Computed values

We ran r2SCAN on Cs₂RuH₅ in Cm, #8 and found that its unit cell volume is 615.4 Å³ and its number of atoms in the cell is 32.